First-principles data

Ca3AlN [Pm-3m] by HSE06 hybrid DFT -> enthalpy of formation -0.45 eV atom⁻¹
Cs3Rb2AuBiSb [R3m] by r2SCAN meta-GGA -> enthalpy of formation -0.59 eV atom⁻¹
α-ThSi2-type lanthanum disilicide by HSE06 hybrid DFT -> enthalpy of formation -0.71 eV atom⁻¹; vs measured: formation enthalpy = -44.4 kcal/mol (298 K)
Cs2SnClBr5 [I4mm] by HSE06 hybrid DFT (remark: doubtful: it includes the strain energy of another functional's geometry) -> enthalpy of formation -1.45 eV atom⁻¹